Computed values

Calculations on NbMn8Ni3 [P3m1] with DFT-PBEsol yield a conventional cell volume (12 atoms) of 135.0 Å³.

With DFT-PBEsol, we obtain for Ru7Co [P4/mmm] a unit cell volume (8 atoms) of 103.9 Å³.

Calculations on NaBiTi2O6 [R3, rhombohedral] with MACE-MPA-0 (machine-learned potential) yield a conventional cell volume (hexagonal axes, 30 atoms) of 363.4 Å³.

Calculations on BaCaZnBi2 [Cmc21] with DFT-r2SCAN yield a unit cell volume of 667.5 Å³ and a number of formula units Z of 4.

Calculations on MgBe2P2 [P-3m1] with DFT (LDA) yield a cell volume (5 atoms) of 68.83 Å³ and a volume per atom of 13.77 Å³.

With PET-OMat-S (machine-learned potential), we obtain for TaNbAl [I4mm, tetragonal] a cell volume V (Z = 2) of 105.6 Å³.

Calculations on Sc3In3SnGe2Al3 [P-1, triclinic] with DFT-r2SCAN yield a conventional cell volume (Z = 1) of 239.4 Å³.

Calculations on NaAlSeS [Pna21, orthorhombic] with DFT-r2SCAN yield a unit-cell volume of 389.6 Å³ and a number of formula units Z of 4.

Calculations on BiNbReO6 [Pna21, orthorhombic] with DFT-HSE06 yield a cell volume V of 465.1 Å³ and a number of atoms in the cell of 36.

Calculations on Li3Cu2O4 [C2/m, monoclinic] with DFT-r2SCAN yield a cell volume (18 atoms) of 174.1 Å³.

Calculations on SrCuTeO6 [P-31m] with DFT-PBEsol yield a volume of the unit cell of 252.8 Å³ and a number of atoms in the cell of 18.

Calculations on NiVO(AsO4) [Pnma, orthorhombic] with r2SCAN+U yield a volume of the unit cell of 369.6 Å³ and a number of atoms in the cell of 32.

With DFT-PBE, we obtain for KAlO2 [Fd-3m, cubic] a unit cell volume of 526.8 Å³ and a number of formula units Z of 8.

With PET-OMat-S+D3(BJ) (machine-learned potential), we obtain for Rb2PbSnI6 [P4/mmm, tetragonal] a volume of the conventional unit cell (10 atoms) of 483.0 Å³ and a volume per atom of 48.30 Å³.

Calculations on Rb3LaCl6 [R-3] with SevenNet-0 (machine-learned potential) yield a unit-cell volume (hexagonal axes) of 1148 Å³, a number of formula units Z of 3 and a volume per atom of 38.26 Å³.

With r2SCAN+rVV10, we obtain for AgCdTaS4 [I222] a conventional cell volume of 349.0 Å³ and a number of formula units Z of 2.

Calculations on β-GaN with DFT-PBE yield a unit cell volume (8 atoms) of 94.08 Å³.

Calculations on wurtzite ZnTe with bond-order (force field) yield a unit cell volume of 109.6 Å³ and a number of formula units Z of 2.

Calculations on OsAl2 [Pnma, orthorhombic] with DFT-HSE06 yield a cell volume (Z = 4) of 166.4 Å³.

With HISS, we obtain for Zr3Ru3Ge2Si [P-62m] a volume of the conventional unit cell of 143.1 Å³ and a number of formula units Z of 1.

With DFT-r2SCAN, we obtain for HfTiMo2Si8 [P2, monoclinic] a unit cell volume of 170.1 Å³ and a number of formula units Z of 1.

With SevenNet-0 (machine-learned potential), we obtain for CaCu5-type LaCu5 a conventional cell volume (6 atoms) of 94.77 Å³.

Calculations on double perovskite Ba2NiMoO6 with SevenNet-0 (machine-learned potential) yield a unit cell volume (Z = 4) of 546.4 Å³.

With MACE-MPA-0 (machine-learned potential), we obtain for ordered Al0.5Ga0.5Bi [P-4m2, tetragonal] (remark: doubtful: it relaxed to a cell whose proportions differ from the given one's by over 8%) a unit cell volume (4 atoms) of 125.3 Å³.